Computed values

- kesterite Ag2ZnSiSe4: PET-MAD-S 1.6 (machine-learned potential) volume of the conventional unit cell (16 atoms) 385.8 Å³
- NiMn2GeO6 (R-3): r2SCAN+rVV10 volume of the conventional unit cell (hexagonal axes) 583.8 Å³, number of atoms in the cell 60, volume per atom 9.730 Å³
- HfNF (P213): DFT (r2SCAN) volume of the conventional unit cell 147.8 Å³, number of atoms in the cell 12
- NbTe4 (P4/mcc): DFT (r2SCAN) volume of the conventional unit cell 303.2 Å³, number of atoms in the cell 10
- RbKAgNbO4 (I-4): MACE-MPA-0 (machine-learned potential) volume of the conventional unit cell 340.3 Å³, number of formula units Z 2
- InLiO (P4/mmm): PW91 volume of the conventional unit cell (Z = 1) 42.13 Å³, volume per atom 14.04 Å³
- LiHf27Zr26N54 (P-1): DFT (r2SCAN) volume of the conventional unit cell 1274 Å³, number of formula units Z 1
- Al3In3N3P2As (P1): DFT-PBEsol volume of the conventional unit cell (Z = 2) 415.8 Å³, volume per atom 17.32 Å³
- BVCSi (R3m): PBE+D3(BJ) volume of the conventional unit cell (hexagonal axes, 12 atoms) 108.5 Å³, volume per atom 9.044 Å³
- PbZn4S3Se2 (C2/m): PET-OMAD-S (machine-learned potential) volume of the conventional unit cell 382.1 Å³, number of formula units Z 2
- GeSb2Te4 (R-3m): PET-MAD-S 1.6 (machine-learned potential) volume of the conventional unit cell (hexagonal axes, 21 atoms) 628.3 Å³
- Ca4FeN4 (Ibca): DFT (r2SCAN) volume of the conventional unit cell (72 atoms) 1053 Å³
- BaCa3Se4 (P4/mmm): AM05 volume of the conventional unit cell 229.6 Å³, number of atoms in the cell 8
- AgAuS (P21/m): hybrid DFT (HSE06) volume of the conventional unit cell 147.4 Å³, number of formula units Z 2
- AuS2Cl (C2221): r2SCAN+D3(BJ) volume of the conventional unit cell (Z = 4) 389.6 Å³
- Ti2Sn (P63/mmc): DFT (r2SCAN) volume of the conventional unit cell (6 atoms) 108.9 Å³
- Nb4MoCN4 (R3m): PET-OMat-S (machine-learned potential) volume of the conventional unit cell (hexagonal axes, 30 atoms) 331.0 Å³
- CoNi3 (C2/m): HSE03 (remark: doubtful: the cell isn't fully relaxed) volume of the conventional unit cell 93.46 Å³, number of atoms in the cell 8
- CaZrO3 (R-3c): hybrid DFT (HSE06) volume of the conventional unit cell (hexagonal axes, 30 atoms) 392.4 Å³
- Hf4Ti3N7 (C2/m): PET-OMAD-S (machine-learned potential) volume of the conventional unit cell 296.1 Å³, number of atoms in the cell 28
- K5LaTe8 (I-4): r2SCAN+rVV10 volume of the conventional unit cell 1149 Å³, number of atoms in the cell 28
- MgCd2S2Se (Imm2): r2SCAN-L volume of the conventional unit cell 307.4 Å³, number of atoms in the cell 12
- YRuIr (Imma): DFT-PBEsol volume of the conventional unit cell 208.5 Å³, number of formula units Z 4
- GaCrGeS5 (Pnma): r2SCAN+rVV10 volume of the conventional unit cell (Z = 4) 704.3 Å³